Sr2PtAl7 [P-4m2] was studied in r²SCAN, where its Poisson coefficient equals 0.31, its D_calc equals 4.38 g/cm³ and its bulk modulus under hydrostatic loading equals 67.3 GPa.
Hf4AuC2Sb [P-6m2] was studied in r²SCAN, where its Poisson coefficient equals 0.33, its D_calc equals 13 g/cm³ and its bulk modulus under hydrostatic loading equals 160 GPa.